DFT results

With r²SCAN, we obtain for Mg6S3Se2Te (R3m) a unit cell volume (hexagonal axes) of 915.5 Å³, a number of formula units Z of 3 and a volume per atom of 25.43 Å³.

With N12, we obtain for hexagonal Mg3La3CoPd2 (P-62m, no. 189) a unit-cell volume (Z = 1) of 205.7 Å³.

With rigid-ion Morse (force field), we obtain for petedunnite (CaZnSi2O6) a conventional cell volume of 444.7 Å³ and a number of atoms in the cell of 40.

With PBEsol, we obtain for monoclinic TaNb2Co2Al7 (Cm, no. 8) a conventional cell volume (24 atoms) of 353.8 Å³.